Simulation summary

monoclinic Zr6C3O2 in C2/m, No. 12
functional: r²SCAN
permittivity at 633 nm (ε1): -4.2
permittivity at 633 nm (ε2): 14

orthorhombic RbPrCdSe3 in Cmcm, No. 63
functional: r²SCAN+rVV10
formation energy: -1.57 eV per atom

monoclinic InGaAlVAs4 in Pm, No. 6, +0.8% strain applied along the [100] axis
functional: SevenNet-0 (machine-learned potential)
lowest optical phonon at the zone centre (negative if imaginary): 42.33 cm⁻¹

Cs2Sn2O3 in Pnma
functional: r²SCAN+rVV10
rms displacement along one axis at 298 K (Cs): 0.152 Å
rms displacement along one axis at 298 K (Sn): 0.122 Å
rms displacement along one axis at 298 K (O): 0.144 Å

(010) orthorhombic CoNi2Te2 surface in Ibam, No. 72, film 10.4 angstroms in thickness
functional: LDA
work function: 4.43 eV

triclinic RbSnSe2S in P-1, No. 2, 300 K
functional: r²SCAN+rVV10
frequency below which heat is carried (50%): 25 cm-1
frequency below which heat is carried (90%): 132 cm-1

tetragonal Pd6BiSe2 in I4mm, No. 107
functional: r²SCAN
states at the Fermi level per eV per atom of its element (Pd 4d): 0.50
states at the Fermi level per eV per atom of its element (Bi 6s): 0.099
states at the Fermi level per eV per atom of its element (Bi 6p): 0.62
states at the Fermi level per eV per atom of its element (Se 4p): 0.71

Zn0.125Cd0.1875Mg0.6875S/Hg0.0625Mg0.9375S0.625Se0.375 heterojunction on Hg0.3125Mg0.6875S(001)
functional: HSE06 with spin–orbit coupling
electron barrier from the first layer into the second: -0.0425 eV
hole barrier from the first layer into the second: -0.261 eV
calculated first layer's gap: 3.68 eV
calculated second layer's gap: 3.37 eV

Li2HfTeO6 in R3
functional: HSE
volume: 10.6 Å³ per atom

monoclinic SnNbO3F in P2_1/c, No. 14, gap: HSE06, wavelength: 589, thickness: 500
functional: r²SCAN with independent particles and HSE06's gap, where absorption reaches 1 per μm
remark: by direct transitions alone, 0.19 eV above the indirect gap
photon energy at which absorption reaches 1 per μm: 3.03 eV

monoclinic Sc2Se3 in P2_1/m, No. 11
functional: r²SCAN+rVV10
highest phonon frequency: 319 cm-1
highest longitudinal phonon frequency at gamma: 318 cm-1
mean phonon frequency: 168 cm-1
Debye temperature of the mean phonon frequency: 322 K
widest phonon gap: 0 cm-1
zero point energy: 31.2 meV/atom

orthorhombic Ba2TiTaO6 in Immm, No. 71
functional: r²SCAN+U
Neel temperature: 40 K
mean field temperature: 55 K
Curie Weiss temperature: -79 K
magnon bandwidth: 35 meV
fastest magnon speed: 16 km/s
slowest magnon speed: 13 km/s

P-3m1 ZrS2(0001) on Pnma CuSbS2(001)
functional: r²SCAN+rVV10
work of separation: 0.30 J/m²
shortest distance across: 3.19 Å
interface dipole: 1.16 eV

Ba2ZnTe2F2 in P-4m2
functional: r²SCAN+rVV10
elastic constant (C11): 92.8 GPa
elastic constant (C12): 24.2 GPa
elastic constant (C13): 37.3 GPa
elastic constant (C33): 50.1 GPa
elastic constant (C44): 33.2 GPa
elastic constant (C66): 24.3 GPa

rock-salt ScSe
functional: r²SCAN
interband ε2 (3 eV): 1.0
interband ε2 (5 eV): 8.1

Y4Zr3O12 in P-1
functional: Slack's formula on r²SCAN's elastic constants
lattice thermal conductivity at 300 K by Slack's formula: 8.0 W/(m K)